formula; symmetry; system; theory; remark; result
CsCl-type SbIn; Pm-3m; -; DFT-r2SCAN; -; "DOS near EF (about ±0.2 eV) 0.547 states/eV per atom; average Fermi velocity 11.96 10⁵ m/s; direction-averaged Drude plasma frequency 9.476 eV; orientation-averaged ρλ product 7.279 10⁻¹⁶ Ω m²"
WSeTe; P-6m2; +1% biaxial strain in the (0001) plane, other dimensions held; rev-vdW-DF2; -; "average nearest-neighbor distance ⟨dNN⟩ 2.651 angstrom; shortest bond length from Se to its first coordination sphere 2.578 angstrom; longest center-to-vertex distance in the Se coordination polyhedron 2.578 angstrom"
half-Heusler LiAlSi; -; -; DFT-PBEsol; without LO-TO splitting; highest-frequency Γ mode without LO–TO splitting 372 cm-1
rhombohedral Sc2AlO3N; R3m; -; DFT-HSE06; -; calculated bandgap energy 3.54 eV
hexagonal close-packed Mg; -; under biaxial strain of +4.5% in the (10-10) plane; DFT-PBEsol; doubtful; lowest zone-center optical phonon frequency (negative if imaginary) 98.88 cm-1
hexagonal SiS2; P6_3/mmc; -; PBE+D3; -; calculated bandgap energy 0.00 eV
CsCl-type RuHf; -; -; DFT (LDA); -; "elastic modulus C44 85.51 GPa; Poisson's ratio (Voigt–Reuss–Hill average) 0.301; aggregate compressional wave velocity VP 5.041 km/s; transverse acoustic velocity vT in polycrystalline form 2.689 km/s; Debye temperature derived from elastic moduli 354.2 K"
orthorhombic La6Ir2Al; Immm; -; DFT-r2SCAN; -; net magnetic moment μ 0.00 μB per atom
rhombohedral Ga2O3; R-3; (11-20) surface plane, 7.6-Å-thick slab; HSE06@PBE; -; valence band maximum below the vacuum level 9.07 eV
orthorhombic HoIn9; Cmmm; -; DFT-r2SCAN; 4f moments left out; net magnetic moment μ 0.00 μB per atom
MgZrNi2Bi2; P-4m2; -; r2SCAN+rVV10; -; net magnetic moment μ 0.00 μB per atom
monoclinic LaSbO2I2; Cm; -; DFT-HSE06; -; calculated min. direct gap 3.63 eV